CSe2Ti2 (I4/mmm)
functional: rev-vdW-DF2
unit-cell volume (10 atoms): 192.5 Å³
volume per atom: 19.25 Å³

Sc7Y3 (C2/m)
functional: r2SCAN+rVV10
unit-cell volume: 541.0 Å³
number of formula units Z: 2

AuBiNa2 (Cmcm)
functional: r2SCAN+rVV10
unit-cell volume (Z = 4): 417.4 Å³

Al3InN2P2 (P3m1)
functional: DFT (PBEsol)
unit-cell volume: 128.1 Å³
number of formula units Z: 1

Al4As2InSb3 (Cm)
functional: DFT-LDA
unit-cell volume: 533.6 Å³
number of formula units Z: 2

CCa2LaP (P4mm)
functional: DFT (PBEsol)
unit-cell volume: 123.0 Å³
number of atoms in the cell: 5

Br3OSb (C2/m)
functional: r2SCAN+D3(BJ)
unit-cell volume (Z = 4): 504.5 Å³

Cu4PdY5 (P4/mmm)
functional: PET-OMat-S (machine-learned potential)
unit-cell volume: 210.9 Å³
number of formula units Z: 1
volume per atom: 21.09 Å³

cubic spinel trigermanium tetranitride
functional: DFT-LDA
unit-cell volume (56 atoms): 548.1 Å³

LiMgPdSb (F-43m)
functional: DFT (r2SCAN)
unit-cell volume: 284.5 Å³
number of atoms in the cell: 16

B2O6SiV (R-3)
functional: r2SCAN+U
unit-cell volume (hexagonal axes, 30 atoms): 253.5 Å³
volume per atom: 8.450 Å³

Ta4AlC3 (P63/mmc)
functional: hybrid DFT (HSE06)
unit-cell volume: 201.9 Å³
number of formula units Z: 2